Calculated properties

Co2Fe0.25Ta0.75Ga (Fm-3m), chemically disordered alloy by r²SCAN => mean nearest neighbour distances (Co–Fe) 2.50 Å, mean nearest neighbour distances (Co–Ta) 2.55 Å
Hf0.5Zr1.5CuSb3 (P-4m2), random alloy by r²SCAN => mean nearest neighbour distances (Hf–Cu) 2.98 Å, mean nearest neighbour distances (Hf–Sb) 2.97 Å, mean nearest neighbour distances (Zr–Cu) 3.00 Å, mean nearest neighbour distances (Zr–Sb) 2.98 Å
Sr3V0.5Ru1.5O7 (I4/mmm), chemically disordered alloy by r2SCAN+U => mean nearest neighbour distances (V–O) 1.94 Å, mean nearest neighbour distances (Ru–O) 1.98 Å
Sc2Te2.688Se0.312 (Fddd), chemically disordered alloy by r2SCAN+rVV10 => mean nearest neighbour distances (Sc–Te) 2.91 Å, mean nearest neighbour distances (Sc–Se) 2.74 Å
TiO1.875Se0.125 (Pbca), random alloy by r²SCAN => mean nearest neighbour distances (Ti–O) 2.00 Å, mean nearest neighbour distances (Ti–Se) 2.41 Å
Si0.867Ir0.133C (F-43m), random alloy by r²SCAN => mean nearest neighbour distances (Si–C) 1.89 Å, mean nearest neighbour distances (Ir–C) 2.01 Å
Fe0.5Mn0.5Pd (P4/mmm), random alloy by r²SCAN => mean nearest neighbour distances (Fe–Fe) 2.72 Å, mean nearest neighbour distances (Fe–Mn) 2.89 Å, mean nearest neighbour distances (Fe–Pd) 2.69 Å, mean nearest neighbour distances (Mn–Mn) 2.92 Å, mean nearest neighbour distances (Mn–Pd) 2.68 Å
CaV0.5Sn0.5O3 (Pnma), random alloy by r2SCAN+U => mean nearest neighbour distances (V–O) 1.96 Å, mean nearest neighbour distances (Sn–O) 2.05 Å